Calculations on Sn4RbO8 [I4/m, tetragonal] with r2SCAN meta-GGA yield a first-stage gravimetric O2 release capacity of 1.5 %.
With r2SCAN meta-GGA, we obtain for ZrNi5Si2 [Immm] an elastic stiffness constant C44 of 55.3 GPa, an elastic stiffness constant C55 of 116 GPa and an elastic stiffness constant C66 of 77.1 GPa.
With r2SCAN+rVV10, we obtain for R-3m PtCoO2(11-20) on Cmcm Zr3AlN(001) a work of separation of 4.32 J m-2, a d_min (film–substrate) of 2.08 Å and a ΔΦ (PtCoO2 relative to Zr3AlN) of 1.30 eV.
With r2SCAN + SOC, we obtain for CB electrons in HfCuKS3 [Cmcm, orthorhombic] (remark: The undoped crystal's own electrons and holes change the coefficient by 10 μV/K or more up to 10¹⁸ per cm³ at 900 K, and the second set's often at heavier doping and lower temperature too. Those values hang on the gap, and on giving electrons and holes the same relaxation time. r2SCAN usually makes a gap too narrow. HSE06 gives these bands a gap of 1.64 eV) a thermopower at 600 K for a doping level of 1e+18 cm⁻³ of -686 μV K⁻¹, a thermopower at 600 K for a doping level of 1e+19 cm⁻³ of -488 μV K⁻¹, a thermopower at 600 K for a doping level of 1e+20 cm⁻³ of -291 μV K⁻¹ and a thermopower at 600 K for a doping level of 1e+21 cm⁻³ of -101 μV K⁻¹.
Calculations on Dy2TeS2 [Immm, orthorhombic] with HSE06 hybrid DFT (remark: 4f levels left out) yield a calculated minimum vertical gap between the valence and conduction bands of 2.92 eV.
With MACE-MPA-0 (machine-learned potential), we obtain for SnZn4S5 [Imm2] a formation energy per atom of -0.65 eV per atom.
With r2SCAN+U, we obtain for FeSb3P6O24 [R3, rhombohedral] a magnitude of ms(Fe) with SOC of 4.10 μB and a net spin magnetic moment including spin–orbit interaction of 5.00 μB per formula unit.
Calculations on HfPu2Rb2Se6 [C2/m, monoclinic] with r2SCAN+rVV10 yield an energy above hull (E_hull) of 9 meV per atom, a cohesive energy of 4.64 eV per atom, a density ρ of 6.14 g/cm³ and a ΔHf (incl. SOC) of -1.721 eV per atom.